DFT results

Q: What does r2SCAN give for Zr4Co2In3Sn2 (space group P2/m, monoclinic)?
A: The volume of the unit cell is 224.2 Å³ and the number of atoms in the cell is 11.

Task: estimate the MACE-MPA-0 (machine-learned potential) result for Ta5VC3 (space group P3m1, trigonal).
Answer: volume of the unit cell 121.0 Å³ and number of formula units Z 1

Task: estimate the r2SCAN result for stannite Cu2HgSnS4.
Answer: volume of the unit cell 341.2 Å³ and number of formula units Z 2

Q: What does r2SCAN give for Na2Tc3O7 (space group P-1, triclinic)?
A: The volume of the unit cell (Z = 2) is 295.2 Å³.

Q: What does PBE give for TaMo2 (space group I4/mmm, tetragonal)?
A: The volume of the unit cell is 99.12 Å³ and the number of atoms in the cell is 6.

Task: estimate the PBE result for Pt3Bi2S2 (space group I2_13, cubic).
Answer: volume of the unit cell (Z = 4) 628.9 Å³

Task: estimate the r²SCAN+rVV10 result for TcBr3 (space group R-3, rhombohedral).
Answer: volume of the unit cell (hexagonal axes, 24 atoms) 636.7 Å³ and volume per atom 26.53 Å³

Task: estimate the PBEsol result for Pt5Ga3 (space group Pbam, orthorhombic).
Answer: volume of the unit cell (16 atoms) 234.8 Å³

Task: estimate the PBEsol result for Ba2Mg2PbGe (space group Imma, orthorhombic).
Answer: volume of the unit cell 732.9 Å³, number of formula units Z 4 and volume per atom 30.54 Å³

Task: estimate the PBEsol result for Au2ZnSiSe2S2 (space group C2, monoclinic).
Answer: volume of the unit cell (Z = 2) 343.4 Å³ and volume per atom 21.46 Å³

Q: What does PBEsol give for V4InGa (space group C2/m)?
A: The volume of the unit cell is 174.3 Å³, the number of atoms in the cell is 12 and the volume per atom is 14.52 Å³.

Q: What does r²SCAN+rVV10 give for α-AgGaO2 (space group R-3m, rhombohedral)?
A: The volume of the unit cell (hexagonal axes, Z = 3) is 142.7 Å³.

Q: What does r²SCAN+rVV10 give for Ca2HgF6 (space group P-3m1, trigonal)?
A: The volume of the unit cell is 121.8 Å³ and the number of atoms in the cell is 9.

Task: estimate the r²SCAN+U+rVV10 result for K2WOF6 (space group Cm, monoclinic).
Answer: volume of the unit cell 360.4 Å³ and number of atoms in the cell 20

Q: What does PBEsol give for Cs2Pt3Te4 (space group Fmmm)?
A: The volume of the unit cell is 1186 Å³ and the number of formula units Z is 4.

Task: estimate the r2SCAN result for Pb3Zn2SeSTe3 (space group Cm, monoclinic).
Answer: volume of the unit cell 643.4 Å³, number of formula units Z 2 and volume per atom 32.17 Å³

Task: estimate the r²SCAN+rVV10 result for KMn4Sb3 (space group P4/mmm).
Answer: volume of the unit cell 208.1 Å³ and number of atoms in the cell 8

Q: What does PBEsol give for In3N2P (space group P3m1, trigonal)?
A: The volume of the unit cell is 220.2 Å³ and the number of atoms in the cell is 12.

Q: What does HSE06 give for Cu2HgIn2S5 (space group Cm, monoclinic)?
A: The volume of the unit cell is 447.6 Å³ and the number of atoms in the cell is 20.

Q: What does r²SCAN+rVV10 give for Sc2BiO (space group P4/nmm, tetragonal)?
A: The volume of the unit cell (Z = 2) is 148.2 Å³ and the volume per atom is 18.53 Å³.

Task: estimate the HSE06 result for Hf4RhZn (space group P4/mmm, tetragonal).
Answer: volume of the unit cell (Z = 1) 116.1 Å³

Q: What does PET-OMat-S (machine-learned potential) give for AuIn (space group P4/mmm, tetragonal)?
A: The volume of the unit cell is 42.87 Å³, the number of formula units Z is 1 and the volume per atom is 21.44 Å³.

Task: estimate the r2SCAN result for Zr30In5Bi18O (space group P-31m, trigonal).
Answer: volume of the unit cell (Z = 1) 1234 Å³

Task: estimate the optB86b-vdW result for ThSi2-type BaGe2.
Answer: volume of the unit cell 333.6 Å³, number of formula units Z 4 and volume per atom 27.80 Å³

Q: What does r²SCAN+rVV10 give for AgGeSb2 (space group P6_3/mmc, hexagonal)?
A: The volume of the unit cell (8 atoms) is 189.3 Å³.

Task: estimate the PBE result for hexagonal CdTe.
Answer: volume of the unit cell 145.1 Å³ and number of atoms in the cell 4

Q: What does HISS give for Co3MoN4 (space group Pmn21) (remark: doubtful: it relaxed to a cell whose proportions differ from the given one's by over 8%)?
A: The volume of the unit cell is 156.9 Å³ and the number of formula units Z is 2.

Q: What does r²SCAN+rVV10 give for Zn2In2Al3SbN8 (space group P1, triclinic)?
A: The volume of the unit cell (Z = 1) is 198.4 Å³.

Task: estimate the PET-OMat-S (machine-learned potential) result for Li2FeP2Se6 (space group P312).
Answer: volume of the unit cell (11 atoms) 244.8 Å³ and volume per atom 22.25 Å³

Q: What does PET-OMAD-S (machine-learned potential) give for cubic Na2S?
A: The volume of the unit cell (12 atoms) is 275.5 Å³.

Q: What does r2SCAN give for Ac2H2TeS (space group P-3m1, trigonal)?
A: The volume of the unit cell is 137.2 Å³ and the number of formula units Z is 1.

Task: estimate the PET-OMat-S+D3(BJ) (machine-learned potential) result for C3S8 (space group P-1).
Answer: volume of the unit cell (22 atoms) 435.0 Å³